1. monoclinic Mg(HSeO3)2 [P2_1/c, no. 14]: r²SCAN shifted to the HSE06 gap n_b(589 nm) 1.72, real part of the refractive index at 589 nm with the electric field 16° off the a axis 1.80, refractive index at 589 nm at 47° to the c axis 1.81
2. thortveitite-type Sc2Ge2O7 [C2/m, no. 12]: r²SCAN shifted to the HSE06 gap n_c(589 nm) 1.82, n_b(589 nm) 1.85, RI (589 nm, ⊥ bc plane) 1.87 [experiment: refractive index = 1.847]
3. monoclinic Na3MnF7 [Cm, no. 8]: r²SCAN+U shifted to the HSE06 gap real part of the refractive index at 589 nm with the electric field 15° off the a axis 1.49, refractive index at 589 nm at 12° to the c axis 1.52, n_b(589 nm) 1.53
4. tetragonal CmTeCl [P4/nmm, no. 129]: r²SCAN+rVV10 shifted to the HSE06 gap refractive index for 589 nm light polarised normal to the c axis 3.60, n_c(589 nm) 3.25
5. monoclinic Ba2LaF7 [P2_1/c, no. 14]: r²SCAN shifted to the HSE06 gap real part of the refractive index at 589 nm with the electric field 4° off the a axis 1.55, n_b(589 nm) 1.57, refractive index n for 589 nm light polarised almost normal to the a–b plane 1.57
6. monoclinic CuHPO3·2H2O [P2_1/c, no. 14]: r²SCAN+rVV10 shifted to the HSE06 gap real part of the refractive index at 589 nm with the electric field 42° off the a axis 1.61, n_b(589 nm) 1.63, refractive index at 589 nm at 21° to the c axis 1.68
7. Co3(AsO4)2 [P21/c]: r²SCAN+U shifted to the HSE06 gap real part of the refractive index at 589 nm with the electric field 37° off the a axis 1.91, refractive index at 589 nm at 34° to the c axis 1.96, n_b(589 nm) 1.97
8. monoclinic Tl2Nb3Br9 [C2/m, no. 12]: r²SCAN+rVV10 shifted to the HSE06 gap n_b(589 nm) 2.41, refractive index n for 589 nm light polarised almost normal to the a–b plane 2.44, real part of the refractive index at 589 nm with the electric field 8° off the a axis 2.54
9. triclinic ScPSe2S2 [P-1, no. 2]: r²SCAN+rVV10 shifted to the HSE06 gap refractive index at 589 nm at 33° to the c axis 2.60, index of refraction at 31° to the b-axis for a wavelength of 589 nm 2.76, real part of the refractive index at 589 nm with the electric field 4° off the a axis 2.96
10. hexagonal Cs3Mo2Br9 [P6_3/mmc, no. 194]: r²SCAN+U+rVV10 shifted to the HSE06 gap refractive index for 589 nm light polarised normal to the c axis 2.01, n_c(589 nm) 2.03
11. monoclinic MoO2IBr [Cc, no. 9]: r²SCAN+rVV10 shifted to the HSE06 gap n_c(589 nm) 2.85, RI (589 nm, ⊥ bc plane) 2.83, n_b(589 nm) 2.85
12. CsZrSe2F [P21/m]: r²SCAN+rVV10 shifted to the HSE06 gap RI (589 nm, ⊥ bc plane) 2.17, n_c(589 nm) 2.60, n_b(589 nm) 3.33